Computed values

compound; symmetry; method; result
Hf4GaPbAs6; I-42m; PET-OMat-S (machine-learned potential); "unit cell volume 480.5 Å³; number of atoms in the cell 24"
AgAl₃; P4/mmm, tetragonal; DFT-r2SCAN; "unit cell volume 64.85 Å³; number of atoms in the cell 4"
Li₂CaGd₄Mg₄Si₄O₁₆F₈; I4₁22, tetragonal; DFT-HSE06; "unit cell volume 1830 Å³; number of formula units Z 4"
Ca3At4I2; P-1; r2SCAN+D3(BJ); "unit cell volume 382.7 Å³; number of atoms in the cell 9"
HfAu₂; I4/mmm, tetragonal; HSEsol; "unit cell volume 107.3 Å³; number of formula units Z 2; volume per atom 17.89 Å³"
NiPd₃; Cmmm, orthorhombic; DFT-r2SCAN; unit cell volume (Z = 2) 113.1 Å³
NaCO2; P21/c; DFT-r2SCAN; "unit cell volume 184.9 Å³; number of formula units Z 4"
WRu₃; Imm2, orthorhombic; DFT-r2SCAN; "unit cell volume 113.1 Å³; number of formula units Z 2; volume per atom 14.14 Å³"
CaCu₂SiP; I4mm, tetragonal; DFT-PBEsol; "unit cell volume 152.7 Å³; number of formula units Z 2; volume per atom 15.27 Å³"
Na2MnSnI6; R3; DFT-PBEsol; "unit cell volume (hexagonal axes) 1076 Å³; number of atoms in the cell 30; volume per atom 35.88 Å³"
Hf₂Ni₂AlAs; I-42d, tetragonal; MACE-MPA-0 (machine-learned potential); unit cell volume (24 atoms) 406.3 Å³
Co3Cu5; P4/mmm; EAM (force field); unit cell volume (8 atoms) 92.45 Å³